ordered Ge<sub>0.5</sub>Si<sub>0.5</sub>O<sub>2</sub> (No. 82) was studied in HSE06, where its unit-cell volume (12 atoms) equals 189.7 Å³.